Calculations on W on S's site in WS2 [P-6m2] (site 2h at 1/3 2/3 0.08) with r²SCAN+rVV10 with HSE06 band edges yield a ZPL of the conduction-band-to-defect transition (initial charge state +1) of 0.88 eV, a lattice relaxation energy for electron capture by the +1 charge state of 0.12 eV, a mean phonon energy ħω for electron capture at q = +1 of 17 meV, a luminescence band maximum for radiative capture of an electron by the defect with charge +1 of 0.76 eV and an emission bandwidth at room temperature for electron capture by a center of charge +1 of 0.19 eV.
With r²SCAN with HSE06 band edges, we obtain for Sm incorporated on the Mg sublattice in low cordierite Mg2Al4Si5O18 a ZPL for capture of a valence-band hole (initial charge state 0) of 5.56 eV, a structural relaxation energy after a defect of charge 0 captures a hole of 0.91 eV, an average vibrational quantum for hole capture by a center of charge 0 of 81 meV, a luminescence peak if a centre of charge 0 captures a hole radiatively of 4.66 eV and a free-to-bound emission linewidth at room temperature (hole capture in charge state 0) of 0.67 eV.
With r²SCAN with HSE06 band edges, we obtain for v_{Hg} in Hg2ZnS3 [Cmc21] (remark: further charges may be stable) a ZPL for capture of a valence-band hole (initial charge state +1) of 0.90 eV and a structural relaxation energy after a defect of charge +1 captures a hole of 1.18 eV.
Calculations on P vacancy in CuPt-ordered In2AsP [R3m] with r²SCAN+rVV10 with HSE06 band edges yield a ZPL for capture of a valence-band hole (initial charge state 0) of 0.54 eV, a structural relaxation energy after a defect of charge 0 captures a hole of 0.35 eV, an average vibrational quantum for hole capture by a center of charge 0 of 13 meV, a lower-bound Huang-Rhys factor for capture of a hole by the defect with charge 0 of 27.2 and a ΔE_b (classical, nonradiative hole capture, q = 0) of 0.03 eV.
With r²SCAN with HSE06 band edges, we obtain for In_{Pt} in PtIn6Ge2O9 [Fm-3m] a ZPL for capture of a valence-band hole (initial charge state -1) of 1.99 eV, a structural relaxation energy after a defect of charge -1 captures a hole of 0.35 eV, an average vibrational quantum for hole capture by a center of charge -1 of 52 meV, a lower-bound Huang-Rhys factor for capture of a hole by the defect with charge -1 of 6.6, a ΔE_b (classical, nonradiative hole capture, q = -1) of 1.95 eV and a luminescence peak if a centre of charge -1 captures a hole radiatively of 1.65 eV.
Calculations on O on F's site in BaAg2PdF6 [C2/m] (site 8j at 0.08 0.26 0.37) with r²SCAN with HSE06 band edges yield a ZPL for capture of a valence-band hole (initial charge state -1) of 1.78 eV.
Calculations on Cr on Zr's site in Pb4ZrTi3O12 [I4mm] with r²SCAN with HSE06 band edges yield a ZPL of the conduction-band-to-defect transition (initial charge state 0) of 2.14 eV, a lattice relaxation energy for electron capture by the 0 charge state of 1.08 eV, a mean phonon energy ħω for electron capture at q = 0 of 72 meV, a classical electron capture barrier ΔE_b (initial charge 0) of 0.26 eV, a luminescence band maximum for radiative capture of an electron by the defect with charge 0 of 1.06 eV and an emission bandwidth at room temperature for electron capture by a center of charge 0 of 0.70 eV.
Calculations on Pm_{Zn} in Zn4P6ON12 [I-43m] with r²SCAN with HSE06 band edges (remark: further charges may be stable) yield a ZPL for capture of a valence-band hole (initial charge state 0) of 3.89 eV, a structural relaxation energy after a defect of charge 0 captures a hole of 1.26 eV, an average vibrational quantum for hole capture by a center of charge 0 of 52 meV, a lower-bound Huang-Rhys factor for capture of a hole by the defect with charge 0 of 24.2, a ΔE_b (classical, nonradiative hole capture, q = 0) of 1.38 eV and a luminescence peak if a centre of charge 0 captures a hole radiatively of 2.63 eV.
With r²SCAN with HSE06 band edges, we obtain for F_{O} in erbium pyrogermanate (Er2Ge2O7) (Wyckoff site 8b, x = 0.03, y = 0.08, z = 0.87) a ZPL for capture of a valence-band hole (initial charge state -1) of 3.75 eV, a structural relaxation energy after a defect of charge -1 captures a hole of 1.43 eV, an average vibrational quantum for hole capture by a center of charge -1 of 54 meV, a ΔE_b (classical, nonradiative hole capture, q = -1) of 0.93 eV, a luminescence peak if a centre of charge -1 captures a hole radiatively of 2.31 eV and a free-to-bound emission linewidth at room temperature (hole capture in charge state -1) of 0.74 eV.
Calculations on O vacancy in Y3ScO6 [R-3] (site 18f at 0.03 0.21 0.4) with DD-RSH-CAM (remark: further charges may be stable) yield a ZPL for capture of a valence-band hole (initial charge state +1) of 4.15 eV, a structural relaxation energy after a defect of charge +1 captures a hole of 1.05 eV, an average vibrational quantum for hole capture by a center of charge +1 of 53 meV, a lower-bound Huang-Rhys factor for capture of a hole by the defect with charge +1 of 19.8, a ΔE_b (classical, nonradiative hole capture, q = +1) of 2.27 eV and a luminescence peak if a centre of charge +1 captures a hole radiatively of 3.09 eV.
Calculations on v_{Te} in ordered CdTe0.25Se0.75 [P-43m] with r²SCAN+rVV10 with HSE06 band edges yield a ZPL of the conduction-band-to-defect transition (initial charge state +1) of 1.15 eV and a mean phonon energy ħω for electron capture at q = +1 of 11 meV.
Calculations on C_{As} in MgAs4 [P41212] (Wyckoff site 8b, x = 0.07, y = 0.68, z = 0.8) with r²SCAN with HSE06 band edges yield a ZPL of the conduction-band-to-defect transition (initial charge state 0) of 1.01 eV, a lattice relaxation energy for electron capture by the 0 charge state of 0.67 eV, a mean phonon energy ħω for electron capture at q = 0 of 12 meV, a lower limit on the Huang–Rhys factor for electron capture by a center of charge 0 of 54.9 and a classical electron capture barrier ΔE_b (initial charge 0) of 0.04 eV.
Calculations on Mg_{Ga} in β-NaGaO2 with r²SCAN with HSE06 band edges (remark: further charges may be stable) yield a ZPL of the conduction-band-to-defect transition (initial charge state 0) of 2.59 eV, a lattice relaxation energy for electron capture by the 0 charge state of 1.05 eV, a mean phonon energy ħω for electron capture at q = 0 of 54 meV, a lower limit on the Huang–Rhys factor for electron capture by a center of charge 0 of 19.4, a classical electron capture barrier ΔE_b (initial charge 0) of 0.56 eV and a luminescence band maximum for radiative capture of an electron by the defect with charge 0 of 1.54 eV.
Calculations on Mg_{Cu} in YCuW2O8 [P-1] with r²SCAN with HSE06 band edges (remark: further charges may be stable) yield a ZPL for capture of a valence-band hole (initial charge state 0) of 1.83 eV, a structural relaxation energy after a defect of charge 0 captures a hole of 0.76 eV, an average vibrational quantum for hole capture by a center of charge 0 of 69 meV, a lower-bound Huang-Rhys factor for capture of a hole by the defect with charge 0 of 11.1, a ΔE_b (classical, nonradiative hole capture, q = 0) of 0.38 eV and a luminescence peak if a centre of charge 0 captures a hole radiatively of 1.07 eV.
With HSE06, we obtain for N on S's site in 2H-SnS2 [P-3m1] a ZPL for capture of a valence-band hole (initial charge state -1) of 1.29 eV, a structural relaxation energy after a defect of charge -1 captures a hole of 0.63 eV, an average vibrational quantum for hole capture by a center of charge -1 of 30 meV, a lower-bound Huang-Rhys factor for capture of a hole by the defect with charge -1 of 21.5, a ΔE_b (classical, nonradiative hole capture, q = -1) of 0.17 eV and a luminescence peak if a centre of charge -1 captures a hole radiatively of 0.65 eV.
With r²SCAN with HSE06 band edges, we obtain for v_{O} in Ba3Sc(CO3)F7 [Cmcm] (Wyckoff position 8g (0.1, 0.59, 0.25)) (remark: further charges may be stable) a ZPL of the conduction-band-to-defect transition (initial charge state +1) of 4.13 eV, a lattice relaxation energy for electron capture by the +1 charge state of 2.10 eV, a mean phonon energy ħω for electron capture at q = +1 of 99 meV, a lower limit on the Huang–Rhys factor for electron capture by a center of charge +1 of 21.2, a classical electron capture barrier ΔE_b (initial charge +1) of 0.49 eV and a luminescence band maximum for radiative capture of an electron by the defect with charge +1 of 2.03 eV.
Calculations on O_{i} in Hf3GeO8 [P-43m] with r²SCAN with HSE06 band edges (remark: further charges may be stable) yield a ZPL of the conduction-band-to-defect transition (initial charge state 0) of 3.33 eV and a classical electron capture barrier ΔE_b (initial charge 0) of 0.00 eV.
With r²SCAN+rVV10 with HSE06 band edges, we obtain for Pd_{Rb} in Rb2Pd3Se4 [Fddd] a ZPL of the conduction-band-to-defect transition (initial charge state 0) of 0.92 eV, a lattice relaxation energy for electron capture by the 0 charge state of 0.11 eV, a luminescence band maximum for radiative capture of an electron by the defect with charge 0 of 0.81 eV and an emission bandwidth at room temperature for electron capture by a center of charge 0 of 0.18 eV.
With r²SCAN+rVV10 with HSE06 band edges, we obtain for v_{Se} in In2TeSe4 [I4/m] (remark: further charges may be stable) a ZPL for capture of a valence-band hole (initial charge state -2) of 1.66 eV, a structural relaxation energy after a defect of charge -2 captures a hole of 0.54 eV, an average vibrational quantum for hole capture by a center of charge -2 of 10 meV, a lower-bound Huang-Rhys factor for capture of a hole by the defect with charge -2 of 55.3, a ΔE_b (classical, nonradiative hole capture, q = -2) of 0.58 eV and a luminescence peak if a centre of charge -2 captures a hole radiatively of 1.12 eV.
Calculations on O_{i} in ordered Mg0.75Zn0.25O [Cmmm] with r²SCAN with HSE06 band edges yield a ZPL for capture of a valence-band hole (initial charge state -2) of 4.24 eV, a structural relaxation energy after a defect of charge -2 captures a hole of 1.84 eV, an average vibrational quantum for hole capture by a center of charge -2 of 38 meV, a lower-bound Huang-Rhys factor for capture of a hole by the defect with charge -2 of 48.0, a ΔE_b (classical, nonradiative hole capture, q = -2) of 0.77 eV and a luminescence peak if a centre of charge -2 captures a hole radiatively of 2.39 eV.
Calculations on Se_{Cd} in ordered CdSe0.5S0.5 [P3m1] (on the 1b lattice site, (x, y, z) = (1/3, 2/3, 0.48)) with r²SCAN+rVV10 with HSE06 band edges (remark: further charges may be stable) yield a ZPL of the conduction-band-to-defect transition (initial charge state +1) of 1.11 eV, a lattice relaxation energy for electron capture by the +1 charge state of 0.53 eV, a mean phonon energy ħω for electron capture at q = +1 of 20 meV, a lower limit on the Huang–Rhys factor for electron capture by a center of charge +1 of 26.0, a classical electron capture barrier ΔE_b (initial charge +1) of 0.16 eV and a luminescence band maximum for radiative capture of an electron by the defect with charge +1 of 0.58 eV.
With r²SCAN+rVV10 with HSE06 band edges, we obtain for N_{S} in CsDyS4 [P4/nbm] (remark: further charges may be stable) a ZPL of the conduction-band-to-defect transition (initial charge state 0) of 1.30 eV, a lattice relaxation energy for electron capture by the 0 charge state of 0.44 eV, a mean phonon energy ħω for electron capture at q = 0 of 45 meV, a lower limit on the Huang–Rhys factor for electron capture by a center of charge 0 of 9.9, a classical electron capture barrier ΔE_b (initial charge 0) of 0.41 eV and a luminescence band maximum for radiative capture of an electron by the defect with charge 0 of 0.85 eV.
Calculations on v_{Pd} in BaPd(SO4)2 [C2/m] with r²SCAN with HSE06 band edges (remark: further charges may be stable) yield a ZPL of the conduction-band-to-defect transition (initial charge state -1) of 0.62 eV, a lattice relaxation energy for electron capture by the -1 charge state of 0.61 eV, a mean phonon energy ħω for electron capture at q = -1 of 98 meV and a classical electron capture barrier ΔE_b (initial charge -1) of 0.00 eV.
With r²SCAN with HSE06 band edges, we obtain for Mg_{i} in rutile MgF2 [P42/mnm] (remark: further charges may be stable) a ZPL for capture of a valence-band hole (initial charge state 0) of 7.98 eV and an average vibrational quantum for hole capture by a center of charge 0 of 51 meV.